First-principles data

Q: What does r2SCAN+rVV10 give for BiRu2O5 [P21]?
A: The cell volume V is 594.7 Å³ and the number of atoms in the cell is 48.

Q: What does revPBE give for NiCo2S4 [C2/m]?
A: The cell volume V is 205.4 Å³ and the number of atoms in the cell is 14.

Q: What does DFT (PBEsol) give for Ga2Sc3N5 [R3m]?
A: The cell volume V (hexagonal axes, 30 atoms) is 392.3 Å³ and the volume per atom is 13.08 Å³.

Task: estimate the DFT (r2SCAN) result for Li3RhH4 [Cmcm].
Answer: cell volume V (Z = 4) 292.8 Å³

Task: estimate the DFT (r2SCAN) result for Sc2RhSb [Fm-3m].
Answer: cell volume V (Z = 4) 311.8 Å³

Task: estimate the PBE+D3(BJ) result for TiPSe3 [R-3].
Answer: cell volume V (hexagonal axes, Z = 6) 634.2 Å³

Q: What does DFT (PBEsol) give for Pb2SnHg2Se5 [R3m]?
A: The cell volume V (hexagonal axes) is 768.8 Å³ and the number of formula units Z is 3.

Task: estimate the DFT (r2SCAN) result for CeZnIn [P63/mmc] (remark: doubtful: it relaxed to a cell whose proportions differ from the given one's by over 8%).
Answer: cell volume V 144.0 Å³, number of atoms in the cell 6 and volume per atom 24.00 Å³

Q: What does r2SCAN+rVV10 give for Ag2PtMoTe6 [P-31m]?
A: The cell volume V is 267.0 Å³, the number of formula units Z is 1 and the volume per atom is 26.70 Å³.

Task: estimate the SevenNet-0 (machine-learned potential) result for CoVO4 [Cmmm].
Answer: cell volume V 122.3 Å³ and number of formula units Z 2

Task: estimate the DFT (r2SCAN) result for Ni2GeSi [Pmm2].
Answer: cell volume V 48.59 Å³, number of atoms in the cell 4 and volume per atom 12.15 Å³

Q: What does hybrid DFT (HSE06) give for Ag2TiS2Te [Cmc21]?
A: The cell volume V is 617.8 Å³ and the number of atoms in the cell is 24.